MACE-MPA-0 (machine-learned potential) run on BaLaAu₄ (P6/mmm) (remark: without LO-TO splitting) finished: maximum zone-center phonon frequency (no LO-TO splitting) = 109 cm^-1
r2SCAN meta-GGA run on Cd₂OSe (Pnma) finished: mean on-site interatomic force constant (IFC) for Cd = 102 N/m, mean on-site interatomic force constant (IFC) for O = 139 N/m, mean on-site interatomic force constant (IFC) for Se = 87 N/m
r2SCAN meta-GGA run on YBiTe₃ (R3m) finished: ordinary refractive index = 3.799, n (E ∥ c) = 3.280
r2SCAN+rVV10 with HSE06 band edges run on CuGaSe₂(103)/AgAlS₂(103) junction (remark: not checked against measurements) finished: ΔEv (CuGaSe₂ relative to AgAlS₂) = 1.21 eV, ΔEc (CuGaSe₂ relative to AgAlS₂) = -0.61 eV
r2SCAN+U+rVV10 shifted to the HSE06 gap run on C₆H₈FeKN₃O₁₀ (P2/c) finished: refractive index at 589 nm for light polarized along b = 0.43, 589 nm refractive index for polarization 50° off the c-axis = 1.46, n (λ = 589 nm, E at 34° to a) = 1.71
r2SCAN meta-GGA run on Ca₁₁InP₉ (Iba2) finished: formation energy per atom = -1.29 eV per atom
r2SCAN+U run on MnAl₂TeO₈ (Cmmm) finished: 3d orbital population per Mn atom (occupied states) = 4.7, occupied Mn 3d band centre relative to the VBM = -4.45 eV, 3p orbital population per Al atom (occupied states) = 0.7, occupied Al 3p band centre relative to the VBM = -4.61 eV, 5s orbital population per Te atom (occupied states) = 0.7, occupied Te 5s band centre relative to the VBM = -10.67 eV
r2SCAN+rVV10 run on a-In₀.₆Sn₀.₂₄Si₀.₁₆O₁.₇ (remark: a learned potential made the glass) finished: mass density = 6.10 g/cm3
r2SCAN meta-GGA run on Hg₂TcF₆ (P1̄) finished: ΔE to next VB (same spin) = 0.09 eV
r2SCAN meta-GGA run on Rh₄AuZnGa₂ (P4/mmm) finished: 450 nm reflectance = 52 %, 550 nm reflectance = 54 %, 633 nm reflectance = 54 %, 650 nm reflectance = 54 %
r2SCAN, quasi-harmonic to first order run on CeNi (Cmcm) finished: direction-averaged linear expansion coefficient αL(300 K) computed with the r2SCAN functional = 8.84 10⁻⁶/K, linear thermal expansivity α averaged from 300 K to 1000 K using the r2SCAN meta-GGA = 9.3 10⁻⁶/K, average Grüneisen parameter at 300 K (r2SCAN) = 0.73, (∂P/∂T)_V at 300 K (r2SCAN) = 1.51 MPa/K
HSE06 hybrid DFT run on BaSc₂Te₄ (Pnma), barium interstitial (remark: further charges may be stable) finished: (+1/+2) defect level above the top of the valence band = 0.95 eV, (+1/+2) defect level below the bottom of the conduction band = 0.09 eV, (0/+1) defect level above the top of the valence band = 1.02 eV, donor ionization energy (0/+1) = 0.02 eV
r2SCAN+rVV10 run on La2GdSb3 (P-3m1) finished: formation energy per atom = -1.46 eV per atom
r2SCAN+rVV10 run on Cu₂NiWS₅ (P1) finished: max. atomic moment = 0.66 μ_B, magnetisation μ0M = 0.00 T, magnitude of the spin polarization at the Fermi level = 0.00 %
r2SCAN+rVV10 run on C13H19NO7 (P21) finished: DOS effective mass md* of the conduction band = 9.9 m_0, effective density of states in the conduction band at 300 K = 7.8e+20 cm^-3, energy distance from the lowest conduction band to the next = 0.09 eV, mh* = 7.5 m_0, hole DOS effective mass = 7.7 m_0, valence-band effective DOS at 300 K = 5.4e+20 cm^-3
r2SCAN+D4 run on nickel orthoborate kotoite finished: formation energy per atom = -1.84 eV per atom
r2SCAN meta-GGA run on Ni₄CuAl₂ (P2₁/m) finished: ε′(633 nm) = -6.4, imaginary part of the dielectric constant at a wavelength of 633 nm = 17
r2SCAN+rVV10 run on Zr4CTe5 (C2/m) finished: CIELAB lightness L* = 68, a* = -1, CIELAB b* (+ yellow, − blue) = 2, C* (CIELAB color) = 2
r2SCAN meta-GGA run on Na₃Yb₂(BO₃)₃ (Amm2) finished: average electron effective mass = 33.00 m_0
r2SCAN meta-GGA run on TbHg₃ (P6₃/mmc) finished: ħω_p = 5.01 eV, Fermi-surface rms average of vF = 7.07 ×10⁵ m/s, product of electrical resistivity ρ and carrier mean free path λ = 14.5 ×10⁻¹⁶ Ω m², smallest intraband plasma frequency = 4.82 eV, ωp,max = 5.10 eV, ρ × λ (best axis) = 14.1 ×10⁻¹⁶ Ω m²
r2SCAN meta-GGA run on aurihydrargyrumite (Au₆Hg₅) finished: formation energy per atom = -0.01 eV per atom
HSE06 hybrid DFT run on cubic scandia, carbon-for-oxygen substitution finished: zero-phonon line (ZPL) for electron capture at q = +3 = 2.96 eV, reorganization energy for electron capture by the q = +3 defect = 1.98 eV, vertical emission energy for radiative electron capture by the +3 state = 0.98 eV, spectral width of the emission at T = 300 K (e⁻ capture, initial q = +3) = 0.81 eV
r2SCAN meta-GGA run on CuBSeS (I2₁2₁2₁) finished: largest linear electro-optic coefficient = 1.05 pm/V, largest product of the cubed refractive index and the Pockels coefficient = 25.8 pm/V, largest n³r divided by the dielectric constant along the field = 2.76 pm/V
r2SCAN meta-GGA run on Ca₄Mg (C2/m) finished: electronic DOS at the Fermi energy = 1.02 per eV per atom